First-principles data

Compound & Symmetry & System & Functional & Remark & Result \\
\hline
NaSrNi2Ti8N12 & C2/m & - & r²SCAN & - & heat of formation -1.38 eV per atom \\
MgHgS2 & R3m & - & r²SCAN + SOC & The undoped crystal's own electrons and holes change the coefficient by 10 μV/K or more up to 10¹⁸ per cm³ at 900 K, and the second set's often at heavier doping and lower temperature too. Those values hang on the gap, and on giving electrons and holes the same relaxation time. r2SCAN usually makes a gap too narrow. HSE06 gives these bands a gap of 1.68 eV & 600 K thermoelectric power (TEP) without doping -656 uV/K; 900 K thermoelectric power (TEP) without doping -428 uV/K \\
MnCuAu4 & P4/mmm & - & r²SCAN & - & ρλ along the worst axis 16.8 ×10⁻¹⁶ Ω m² \\
Rb2VF4 & I4/mmm & under biaxial strain of +1% in the (001) plane & r²SCAN+D3(BJ) & - & volume per atom 17.1 Å³ per atom \\
V4AuGaC2 & P-6m2 & - & r²SCAN & - & ρλ along the worst axis 37.9 ×10⁻¹⁶ Ω m² \\
C6H15Cl3CuN2O & Pna21 & P = 0.5 GPa & rVV10 & - & max. atomic spin moment ms 0.560 Bohr magnetons \\
GaAlB2N4 & Amm2 & under biaxial strain of -1.5% in the (001) plane & PBEsol & - & softest optical mode frequency at q = 0 (negative if unstable) 192.6 cm⁻¹ \\
SrLaScO4 & I4mm & - & PBEsol & - & calculated lowest direct bandgap 3.285 eV \\